Computed values

tin(II) hydrogen phosphate (P2_1/c) by r²SCAN+rVV10 → inverse volume compressibility 29.5 GPa